Simulation summary

Q: What does r2SCAN give for Ti6Ni5Ga (space group No. 2)?
A: The second-order elastic constant C44 is 55.3 GPa, the second-order elastic constant C55 is 50.1 GPa, the second-order elastic constant C66 is 45.7 GPa, the second-order elastic constant C14 is 0.8 GPa, the second-order elastic constant C15 is 7.2 GPa and the second-order elastic constant C16 is 8.5 GPa.

Task: estimate the r2SCAN result for Sc2IrPd (space group No. 225).
Answer: second-order elastic constant C11 196 GPa, second-order elastic constant C12 126 GPa and second-order elastic constant C44 61.2 GPa